First-principles data

crystal	space group	case	method	remark	result
chalcopyrite BeSiAs2	-	-	r2SCAN	-	G_VRH 63.74 GPa; Young's modulus E in the Hill approximation 152.7 GPa; c11 146.8 GPa; c12 52.09 GPa; c13 52.67 GPa; c33 149.4 GPa
rock-salt calcium polonide	-	mobile electrons	HSE06 with spin–orbit coupling	-	S (300 K, doping 1e+18 cm⁻³) -477 uV/K; S (300 K, doping 1e+19 cm⁻³) -281 uV/K; S (300 K, doping 1e+20 cm⁻³) -110 uV/K; S (300 K, doping 1e+21 cm⁻³) -28 uV/K
W4TbNa5O16	I4_1/a	-	r2SCAN	-	W–O nearest-neighbor distance 1.76 Å; Na–O nearest-neighbor distance 2.29 Å; Tb–O nearest-neighbor distance 2.37 Å
AlGaMgS4	I-4	mobile electrons	r2SCAN with spin–orbit coupling	-	S (300 K, doping 1e+18 cm⁻³) -357 uV/K; S (300 K, doping 1e+19 cm⁻³) -172 uV/K; S (300 K, doping 1e+20 cm⁻³) -69 uV/K; S (300 K, doping 1e+21 cm⁻³) -53 uV/K
Pt3Mg2Si	R-3m	-	r2SCAN	-	Pt–Si nearest-neighbor distance 2.45 Å; Mg–Pt nearest-neighbor distance 2.81 Å
K2C4O2S2·2H2O	P2_1/c	-	r2SCAN+rVV10 shifted to the HSE06 gap	-	refractive index extrapolated to infinite wavelength 2.03; high-frequency dielectric constant 4.11; refractive index at a wavelength of 589 nm 2.72; Δn (long-wavelength limit) 0.702; optical anisotropy Δn (589 nm) 2.035; E_onset (direct absorption, α = 1/μm) 1.98 eV
PtNi2F8	C2/m	(001) surface plane, 8.3 Å thick layer	r2SCAN	not the ground state	γ_surf 0.23 J/m^2
TaCr2LaBa2O8	P4/mmm	-	HSE06	-	calculated smallest direct gap 1.08 eV; calculated band gap with SOC 1.07 eV